Computed values

1. 3R-NiAgO₂ (101̄1) surface, a half layer of Ni termination above O: r2SCAN m_loc of the uppermost Ni sites 1.33 μ_B
2. Fe₂O₅Te (0 0 1) surface [P2₁/c], O termination above O and Fe: r²SCAN+U m_loc of the uppermost Fe sites 3.70 μ_B
3. Mn₃SbTe₃ (112̄0) surface [P6₃/m], a half layer of Sb termination above Mn: r²SCAN+rVV10 m_loc of the uppermost Sb sites 0.41 μ_B, m_loc of the uppermost Mn sites 4.00 μ_B
4. SnMnF₆ (101̄4) surface [R3̄], F termination above F: r²SCAN+U m_loc of the uppermost Mn sites 4.09 μ_B